DFT results

Calculations on a neutral oxygen monovacancy (V_O) in Ca3Mn2O7 in Cmc2_1 (O-rich growth, Wyckoff site 8b at x = 0.11, y = 0.04, z = 0.18) with r²SCAN+U yield a change of net moment of 0.0 μB.

Calculations on a-Al0.7Hf0.22Si0.08O0.931N0.479 with DFT (r2SCAN) (remark: a learned potential made the glass) yield a static dielectric constant of 12.341.

With r²SCAN+rVV10, we obtain for C10H12N2O3 in P2_1 an electrons per atom (filled shells, C 2p) of 2.7, a band centre from the valence band top (filled shells, C 2p) of -4.49 eV, an electrons per atom (filled shells, H 1s) of 0.6, a band centre from the valence band top (filled shells, H 1s) of -5.64 eV, an electrons per atom (filled shells, O 2p) of 4.8 and a band centre from the valence band top (filled shells, O 2p) of -3.27 eV.

Calculations on YMgPt2Al2 in P-3m1 with DFT (r2SCAN) yield a width of hyperbolic range of 0.00 eV and a mean interband ε2 from 800 to 2500 nm of 32.

With DFT (r2SCAN), we obtain for YAlS3 in R-3 an elastic constant (C15) of 16.0 GPa.

With r²SCAN+rVV10 with HSE06 band edges, we obtain for a substitutional fluorine impurity at the tellurium site (F_Te) in ordered Mg0.75Hg0.25Te in P-43m (in the growth limit that most favours this defect) a formation energy with Fermi level in mid gap of 1.61 eV.

With DFT (r2SCAN), we obtain for Ca2ZnBiN in P4/mmm (300 K) a median free path (heat carriers) of 13 nm, a median speed (heat carriers) of 2.0 km/s and a median lifetime (heat carriers) of 7.6 ps.

With HISS, we obtain for Ca4Ni4Al in C2/m (-0.75% biaxial strain in the (010) plane) a calculated band gap of 0.00 eV.

With r²SCAN+rVV10, we obtain for NaAuNpSe3 in Cmcm an other spins edge below the valence band top of 0.07 eV and an other spins edge above the conduction band bottom of 0.83 eV.

Calculations on a random solid solution of Ge0.625Pd0.375S in Fm-3m with r²SCAN+rVV10 yield a mean nearest neighbour distances (Ge–S) of 2.59 Å and a mean nearest neighbour distances (Pd–S) of 2.56 Å.

Calculations on CsRb2Na3As2 in R-3m with SevenNet-l3i5 (machine-learned potential) yield a bulk modulus of 13 GPa.

Calculations on electrons in scheelite-type HfSiO4 in I41/a with r²SCAN + SOC (remark: The electrons are so heavy that they may hop rather than move in bands, which the calculation assumes) yield a highest power factor over relaxation time (300 K) of 19 ×10¹⁰ W/(m K² s), a highest power factor over relaxation time (600 K) of 20 ×10¹⁰ W/(m K² s) and a highest power factor over relaxation time (900 K) of 21 ×10¹⁰ W/(m K² s).